Simulation summary

Pt3Ca2O8 [#166]
functional: r2SCAN
closest Pt–O contact distance: 2.03 angstrom
closest Ca–O contact distance: 2.29 angstrom

C9H16N2O3 [#2]
functional: r²SCAN+rVV10
elastic shear modulus: 7.1 GPa
Young's modulus: 18.3 GPa
Poisson ratio: 0.29
crystal density: 1.37 g/cm³
bulk modulus under hydrostatic loading: 14.2 GPa
A_U: 1.9

PaFeCsO5 [#15]
functional: HSE06
theoretical direct band gap: 1.69 eV
bandgap calculated with spin–orbit coupling (SOC): 1.52 eV

Zn8Cr [#139]
functional: r2SCAN
chromium 3d density of states at the Fermi energy per eV per chromium atom: 0.43
zinc 3d density of states at the Fermi energy per eV per zinc atom: 0.006

AlY3O6 [#36], n-type carriers
functional: HSE06 + spin-orbit coupling
maximum power factor divided by relaxation time at room temperature with a Seebeck coefficient magnitude of at least 100 μV/K: 2.9 ×10¹⁰ W/(m K² s)

Ir2S3 [#167]
functional: r2SCAN
bulk elastic modulus: 181 GPa

rhombohedral NbKO3
functional: r2SCAN
electron Fröhlich coupling constant: 2.28
polaron binding energy for electrons: 208 meV
hole Fröhlich coupling constant: 3.48
hole polaron binding energy: 323 meV

ZnAu5Sc6 [#65]
functional: r2SCAN
bulk elastic modulus: 108 GPa

AuCu3-type Sn3Yb, (110) facet, outermost layer YbSn, subsurface 2 Sn
functional: r2SCAN
WF: 3.37 eV

AlB2P3 [P3m1], at 8 GPa
functional: SOGGA
lowest zone-centre optic mode frequency (negative when imaginary): 85.17 cm-1

Ru2VMg [#123]
functional: r2SCAN
interband ε_2 at 3 eV: 30
interband ε_2 at 5 eV: 8.7

TiCs3Br6 [#15]
functional: r²SCAN+U+rVV10
stiffness matrix element C11: 16.2 GPa
stiffness matrix element C12: 8.4 GPa
stiffness matrix element C13: 9.0 GPa
stiffness matrix element C22: 27.2 GPa
stiffness matrix element C23: 12.1 GPa
stiffness matrix element C33: 19.8 GPa

YH2Br [#164]
functional: r²SCAN+rVV10
electric field gradient (EFG) V_zz at yttrium nuclei: 2.99 ×10²¹ V/m²
EFG asymmetry parameter η at the Y site: 0.00
electric field gradient (EFG) V_zz at bromine nuclei: 4.25 ×10²¹ V/m²
EFG asymmetry parameter η at the Br site: 0.00
modulus of the bromine nuclear quadrupole coupling e²Qq/h: 31.7 MHz
highest ν_NQR(Br): 15.9 MHz

Li4NF [R-3m]
functional: PBEsol
lowest zone-centre optic mode frequency (negative when imaginary): -65.85 cm-1

C4HClN2S2 [P21/c]
functional: r²SCAN+rVV10
modulus of the chlorine nuclear quadrupole coupling e²Qq/h: 71.4 MHz
highest ν_NQR(Cl): 35.8 MHz

Ca3AgV4P8O32 [#12]
functional: r²SCAN+U
E_form: -2.60 eV per atom

HfNb2C3 [P-3m1]
functional: r2SCAN
width of the energy range where the principal components of Re ε differ in sign: 0.00 eV
average interband ε₂ between 800 and 2500 nm: 30

AgRuY2 [#123]
functional: r2SCAN
interband ε_2 at 0.5 eV: 15
interband ε_2 at 0.75 eV: 21
interband ε_2 at 1 eV: 37
interband ε_2 at 1.25 eV: 33
interband ε_2 at 1.5 eV: 19
interband ε_2 at 2 eV: 14

Cd4Te3Se [#25], As-on-Te substitution (AsTe)
functional: the study of a defect (r²SCAN+rVV10, against HSE06's band edges, with one trapped carrier's self-interaction removed)
ΔE_f of the defect at midgap under optimal growth conditions for its formation: 0.56 eV

CuRbICl6 [#5]
functional: r²SCAN+rVV10 shifted to the HSE06 gap
refractive index at 30° from [001] at a wavelength of 589 nm: 1.60
refractive index at 589 nm for light polarized at 45° to a: 2.14
real part of the refractive index for E ∥ b at 589 nm: 2.22

PdCa5O6 [#12]
functional: r2SCAN
stiffness matrix element C44: 83.5 GPa
stiffness matrix element C55: 83.9 GPa
stiffness matrix element C66: 73.9 GPa
stiffness matrix element C15: -11.5 GPa
stiffness matrix element C25: 10.2 GPa
stiffness matrix element C35: 0.7 GPa

MgBe2Zn2S5 [R3m]
functional: SevenNet-l3i5 (machine-learned potential)
arithmetic mean of the Voigt and Reuss shear moduli: 30.30 GPa
polycrystalline Young's modulus (Hill): 80.31 GPa
elastic stiffness c11: 121.5 GPa
elastic stiffness c12: 54.09 GPa
elastic stiffness c13: 46.39 GPa
elastic stiffness c33: 154.5 GPa

tetragonal Ga2AsP(100) [zincblende (110)]/orthorhombic InS(100) interface
functional: r²SCAN+rVV10
work of interfacial separation: 0.64 J m-2
minimum interfacial distance: 2.29 angstrom
interface dipole: -0.22 eV

PdRh4Ta3 [#51]
functional: r2SCAN
real part of the relative permittivity at 633 nm: 3.5
imaginary part of the dielectric constant at a wavelength of 633 nm: 28